{"formula": "LaNi₂Zn₂", "sg": "I4/mmm, No. 139", "xc": "r²SCAN", "unit cell volume [Å³]": 171.8, "number of formula units Z": 2}
{"formula": "In₄PAs₂Sb", "sg": "I-4, No. 82", "xc": "GFN1-xTB (tight binding)", "unit cell volume (16 atoms) [Å³]": 465.4, "volume per atom [Å³]": 29.09}
{"formula": "Fe₄Ni₃Pt₂", "sg": "Imm2, No. 44", "xc": "MACE-MPA-0 (machine-learned potential)", "unit cell volume (Z = 2) [Å³]": 227.8, "volume per atom [Å³]": 12.66}
{"formula": "Ni₃CN", "sg": "Cmcm, No. 63", "xc": "BEEF-vdW", "unit cell volume [Å³]": 178.8, "number of formula units Z": 4}
{"formula": "dicalcium silicide (Ca₂Si)", "sg": "P6₃/mmc, No. 194", "xc": "GGA-PBEsol", "unit cell volume [Å³]": 151.1, "number of atoms in the cell": 6}
{"formula": "C₄Cl₃CoO₄Si", "sg": "R3, No. 146", "xc": "HSE06+D3", "unit cell volume (hexagonal axes) [Å³]": 779.6, "number of atoms in the cell": 39}
{"formula": "WRuIrCo", "sg": "Pmmm", "xc": "MACE-MPA-0 (machine-learned potential)", "unit cell volume [Å³]": 54.56, "number of formula units Z": 1, "volume per atom [Å³]": 13.64}
{"formula": "Al₂SeSCl₂", "sg": "Pm, No. 6", "xc": "HSE06+D3", "unit cell volume (Z = 1) [Å³]": 151.9}